DFT results

compound & space group & functional & result \\
\hline
Nb2Ru3Si2 & R3m, #160 & r²SCAN with spin–orbit coupling & valence-band spin splitting 0.00 meV; valence-band spin-splitting coefficient α 0.06 eV Å; conduction-band spin splitting Δc 0.00 meV; spin-splitting strength α in the conduction band 0.07 eV Å \\
CsBF4 & Pnma & r²SCAN with spin–orbit coupling & valence-band spin splitting 0.00 meV; valence-band spin-splitting coefficient α 0.00 eV Å; conduction-band spin splitting Δc 0.00 meV; spin-splitting strength α in the conduction band 0.00 eV Å \\
RbCN3O6 & P2_1/c, #14 & r²SCAN with spin–orbit coupling & valence-band spin splitting 0.00 meV; valence-band spin-splitting coefficient α 0.00 eV Å; conduction-band spin splitting Δc 0.00 meV; spin-splitting strength α in the conduction band 0.00 eV Å \\
Sn15Os3O14 & Cm, #8 & r²SCAN with spin–orbit coupling & valence-band spin splitting 20 meV; conduction-band spin splitting Δc 11 meV; spin-splitting strength α in the conduction band 0.23 eV Å \\